[r2SCAN+U] BaFeSi₄O₁₀ (P4/nmm, no. 129): formation energy = -2.98 eV per atom
[DFT-r2SCAN] Sr₂RhPdGa₄ (Amm2, no. 38), (0 0 1) slab, Sr-terminated, with 2 Ga and Rh beneath: work function = 2.25 eV
[DFT-r2SCAN] CsCaVO4 (P21/m): field gradient Vzz (Cs) = -9.08 ×10²¹ V/m², field gradient's asymmetry (Cs) = 0.52, quadrupole coupling size (Cs) = 0.753 MHz, highest NQR line (Cs) = 0.157 MHz, field gradient Vzz (Ca) = 1.52 ×10²¹ V/m², field gradient's asymmetry (Ca) = 0.65
[DFT-r2SCAN] AgAsF₆ (Fm-3m, no. 225): mean Bader charge (Ag) = 0.92 e, mean Bader charge (As) = 3.26 e, mean Bader charge (F) = -0.70 e
[DFT-r2SCAN] Ba2AgAu2 (C2/m) (remark: metallic, and in good metals electrons carry most of the heat): bulk over shear modulus = 2.35, longitudinal sound speed = 2.55 km/s, transverse sound speed = 1.33 km/s, mean sound speed = 1.49 km/s, Debye temperature = 141 K, minimum lattice thermal conductivity = 0.29 W/(m K)
[r2SCAN shifted to the HSE06 gap] CsAg2F6 (R-3): calculated onset above band gap = 0.01 eV, onset of direct absorption at 10 per μm = 1.29 eV, efficiency of an ideal solar cell 0.5 μm thick by direct absorption = 26.7 %
[DFT-r2SCAN] Pd₃SnTe (Pmc2₁, no. 26): interband ε2 (0.5 eV) = 50, interband ε2 (0.75 eV) = 55, interband ε2 (1 eV) = 43, interband ε2 (1.25 eV) = 30, interband ε2 (1.5 eV) = 25, interband ε2 (2 eV) = 18
[r2SCAN with HSE06 band edges] Al₁₇O₂₁N₃ (P1, no. 1), interstitial H atom (Hᵢ), in the growth that favours it most (remark: further charges may be stable): formation energy with Fermi level in mid gap = 1.21 eV